{"formula": "amorphous Zr68Si32", "xc": "DFT (r2SCAN)", "remark": "a learned potential made the glass", "gravimetric density [g/cm^3]": 5.851, "mean coordination": 11.88, "mean bond distance [angstrom]": 3.061, "formation energy [eV atom⁻¹]": -0.523}
{"formula": "MgCdS2", "sg": "R3m", "case": "electrons", "xc": "r²SCAN + SOC", "absolute Seebeck coefficient S(T = 600 K) at doping level N = 1e+18 cm⁻³ [μV K⁻¹]": -392, "absolute Seebeck coefficient S(T = 600 K) at doping level N = 1e+19 cm⁻³ [μV K⁻¹]": -203, "absolute Seebeck coefficient S(T = 600 K) at doping level N = 1e+20 cm⁻³ [μV K⁻¹]": -66}
{"formula": "O2 Zr1", "sg": "P42/nmc", "case": "shear strain of +1.5% between the [100] and [001] directions", "xc": "PET-OMAD-S+D3(BJ) (machine-learned potential)", "orientation-averaged phonon thermal conductivity at 300 K [W/m-K]": 7.028, "phonon thermal conductivity perpendicular to the c-axis at 300 K [W/m-K]": 7.746, "phonon thermal conductivity along the c-axis at 300 K [W/m-K]": 5.592, "directionally averaged lattice thermal conductivity at 300 K without isotope scattering [W/m-K]": 7.065, "lab value": "unstrained O2 Zr1 (P42/nmc): thermal conductivity = 2.3 W/(m K) (TZP ceramic); unstrained O2 Zr1 (tetragonal, P42/nmc): thermal conductivity = 2.5 W/(m K) (ceramic, 293 K, Y2O3-stabilised (Y-TZP))"}
{"formula": "Cu3PSe4", "sg": "I-42m", "case": "(101) surface, ending in half a plane of Cu over Se and Cu, from the bulk band edges", "xc": "hybrid DFT (HSE06)", "surface EA [eV]": 4.12}
{"formula": "Zr4Co7Ge3Si3", "sg": "R3m", "case": "neutral Co vacancy (12-fold site), 34-atom cell", "xc": "hybrid DFT (HSE06)", "remark": "doubtful: the average over energy may be far from the value at the Fermi level itself, and can even change the other way", "DOS within ~0.4 eV of EF [states/eV per atom]": 0.310}
{"formula": "BC2P", "sg": "I-42d", "xc": "DFT (r2SCAN)", "ΔHf [eV atom⁻¹]": -0.11}
{"formula": "As1 Ga1 O6 Zn2", "sg": "C2/c", "xc": "DFT (r2SCAN)", "linear pressure coefficient of Eg [meV/GPa]": 46.0, "calculated derivative of the band gap with respect to ln V [eV]": -8.01, "calculated V(∂Eg^dir/∂V) [eV]": -7.36, "bulk modulus −V(∂P/∂V) [GPa]": 174}
{"formula": "In1 Mg2 Sr1", "sg": "Cmcm", "xc": "DFT (r2SCAN)", "Sr 4d projected DOS at the Fermi level (states/eV per Sr atom)": 0.81, "In 5s projected DOS at the Fermi level (states/eV per In atom)": 0.020, "In 5p projected DOS at the Fermi level (states/eV per In atom)": 0.85}
{"formula": "CuAlP2Se6", "sg": "R3", "xc": "r²SCAN+rVV10 and r²SCAN", "square of the largest thickness-shear coupling factor k [%]": 0.4, "maximum effective transverse piezoelectric coefficient e31,f [C m⁻²]": 0.15, "maximum energy harvesting figure of merit [GPa]": 0.23}
{"formula": "Ag1 Mg2 Pd8", "sg": "C2/m", "xc": "DFT (r2SCAN)", "Pd 4d projected DOS at the Fermi level (states/eV per Pd atom)": 0.79, "Ag 4d projected DOS at the Fermi level (states/eV per Ag atom)": 0.10}
{"formula": "amorphous Zn0.58In0.42O1.21", "xc": "r²SCAN+rVV10", "remark": "a learned potential made the glass", "Cahill-Pohl minimum thermal conductivity at 300 K [W/m-K]": 0.92, "κ_min (Cahill-Pohl, high-T limit) [W/m-K]": 1.0, "longitudinal wave velocity [km/s]": 5.10, "shear-wave velocity VS [km/s]": 2.45}
{"formula": "Ag2 Al5 Zn4", "sg": "Pbam", "xc": "DFT (r2SCAN)", "Vzz at the Ag nucleus [×10²¹ V/m²]": -2.89, "asymmetry parameter η of the Ag EFG tensor": 0.11}
{"formula": "LaZr2Sn", "sg": "Cmcm", "xc": "DFT (r2SCAN)", "density of states at the Fermi level with spin-orbit coupling [per eV per atom]": 0.80}
{"formula": "Ag1 Al1 Cd2 Te4", "sg": "I-42m", "xc": "r²SCAN and r²SCAN+rVV10", "remark": "signs depend on the cell's orientation", "electronic EO coefficient r41^el [pm/V]": 3.98, "electronic EO coefficient r63^el [pm/V]": 3.94}
{"formula": "WC(10-10)/CdTe(100) interface", "xc": "r²SCAN+rVV10", "remark": "this method failed a lab check: work of separation", "ideal work of separation [J/m²]": 1.35}
{"formula": "Ba7 Ga4 Sb9 (100)", "sg": "Pmmn", "case": "outermost layer 2 Sb, subsurface 2 Ba", "xc": "r²SCAN+rVV10", "WF [eV]": 3.60}